Calculated properties

We ran a learned potential, harmonic, on a structure that the potential relaxed and DFT didn't on BKSe2 [C2/c, no. 15] (element: K) and found that its ZPE (MLIP) is 46.5 meV per atom, its vibrational contribution to the entropy at T = 298 K (ML potential) is 118.8 J/(mol K), its K-projected average phonon frequency ⟨ω⟩ (ML potential) is 119 1/cm and its single-axis rms vibrational amplitude of potassium at 298 K with a machine learning interatomic potential is 0.132 angstrom.

We ran PET-OMAD, harmonic (on a structure that the potential relaxed and DFT didn't) on GeHfSi [Cmcm, no. 63] (element: Ge) and found that its ZPE (MLIP) is 36.5 meV per atom, its vibrational contribution to the entropy at T = 298 K (ML potential) is 90.9 J/(mol K), its MLIP harmonic CV(298 K) is 68.7 J/(mol K), its Ge-projected average phonon frequency ⟨ω⟩ (ML potential) is 167 1/cm and its single-axis rms vibrational amplitude of germanium at 298 K with a machine learning interatomic potential is 0.073 angstrom.